First-principles data

Crystal, Symmetry, Theory, Result
Heusler TaRu2Al, Fm-3m, HSE06 hybrid DFT, conventional cell volume (16 atoms) 229.9 Å³
Fe2Al, P-3m1, MEAM (force field), cell volume (3 atoms) 37.09 Å³
Y2CoO4, I4/mmm, MACE-MPA-0 (machine-learned potential), unit-cell volume 172.2 Å³; number of formula units Z 2
Ni3Sb5, Cmc21, r2SCAN meta-GGA, unit-cell volume 646.4 Å³; number of atoms in the cell 32; volume per atom 20.20 Å³